Computed values

I-42d CuGaS2(101) on top of Fm-3m SrF2(110)
functional: r2SCAN+rVV10
interfacial work of separation: 0.61 J/m2
shortest film–substrate distance: 1.84 angstrom
interfacial dipole energy: 1.82 eV

Rb2Li3GaO4 (Ibam, no. 72)
functional: r2SCAN shifted to the HSE06 gap
direct absorption onset at α = 1 μm⁻¹: 5.48 eV
calculated absorption edge offset above Eg: 0.16 eV
direct absorption onset at α = 10 μm⁻¹: 6.00 eV
direct absorption coefficient at 589 nm: 0.00 per μm
ideal solar cell efficiency for a 0.5 μm thick absorber with direct absorption only: 0.0 %

Cs2MoOI5 (I4mm, no. 107)
functional: DFT-LDA
remark: not the ground state; doubtful: it includes the strain energy of another functional's geometry
ΔEf: -1.35 eV/atom

SrCuCr2O8 (P-1, no. 2)
functional: r²SCAN
density of states effective mass for electrons: 11 m_e
conduction-band effective DOS at 300 K: 9.2e+20 cm⁻³
energy of the next same-spin conduction band above the lowest conduction band: 0.95 eV
energy of the opposite-spin conduction band minimum above the CBM: 0.97 eV
effective mass of a hole (m*h): 4.8 m_e
hole DOS effective mass: 4.3 m_e

Ti5TaZn4 (P4/mmm, no. 123)
functional: r²SCAN
crystal density: 7.12 g/cm3

AgMg2InTe4 (I-42m)
functional: r2SCAN+rVV10 and r2SCAN
average LO phonon energy: 26 meV

Sr2CaPbTe4 (P2/m, no. 10), +1% uniaxial strain along [001]
functional: r²SCAN
wavenumber of the lowest-lying optical phonon at the Brillouin zone centre (negative if imaginary): 41.21 cm-1
average high-frequency dielectric constant: 7.003
orientationally averaged refractive index in the long-wavelength limit: 2.646

BaAuIn3 (I4mm), -1% biaxial strain in the (110) plane
functional: r²SCAN
calculated Eg: 0.00 eV

Mg2ScNbO6 (R3, no. 146), hole-type charge carriers
functional: r2SCAN + spin-orbit coupling
absolute Seebeck coefficient S(T = 300 K) at doping level N = 1e+18 cm⁻³: 685 uV/K
absolute Seebeck coefficient S(T = 300 K) at doping level N = 1e+19 cm⁻³: 488 uV/K
absolute Seebeck coefficient S(T = 300 K) at doping level N = 1e+20 cm⁻³: 299 uV/K
absolute Seebeck coefficient S(T = 300 K) at doping level N = 1e+21 cm⁻³: 153 uV/K

Sc6Zn2Ga (Immm)
functional: r²SCAN
per-atom electron population of the occupied Sc(3d) states: 1.9
occupied Sc 3d band centre relative to EF: -1.14 eV
per-atom electron population of the occupied Zn(3d) states: 9.9
occupied Zn 3d band centre relative to EF: -7.33 eV
per-atom electron population of the occupied Ga(4s) states: 1.3
occupied Ga 4s band centre relative to EF: -6.41 eV

ZrTiN2 (R-3m)
functional: r²SCAN
per-atom electron population of the occupied Zr(4d) states: 2.4
occupied Zr 4d band centre relative to EF: -4.49 eV
per-atom electron population of the occupied Ti(3d) states: 2.5
occupied Ti 3d band centre relative to EF: -3.75 eV
per-atom electron population of the occupied N(2p) states: 4.2
occupied N 2p band centre relative to EF: -5.35 eV

(010)-oriented Al2Te2Se surface (Imm2, no. 44), terminated by AlTe over Se, from the bulk band edges
functional: HSE
conduction band minimum below the vacuum level: 3.67 eV